First-principles data

* Ti3WP6O24 [R3, no. 146], Al-for-Ti substitution (AlTi), 3a position (0, 0, 0), optimal growth conditions for forming this defect: r²SCAN with HSE06 band edges (remark: further charges may be stable) formation energy E_f of the defect with charge -1 for a Fermi level at the top of the valence band 2.60 eV
* ordered In1.5Ga0.5O3 [Ia-3, no. 206], missing In atom (VIn), at the defect's most favorable μ limit: r²SCAN with HSE06 band edges formation energy E_f of the defect with charge +3 for a Fermi level at the top of the valence band 2.93 eV, formation energy E_f of the defect with charge +2 for a Fermi level at the top of the valence band 3.06 eV, formation energy E_f of the defect with charge +1 for a Fermi level at the top of the valence band 4.01 eV, formation energy E_f of the defect with charge 0 for a Fermi level at the top of the valence band 5.34 eV, formation energy E_f of the defect with charge -2 for a Fermi level at the top of the valence band 9.11 eV, formation energy E_f of the defect with charge -3 for a Fermi level at the top of the valence band 11.27 eV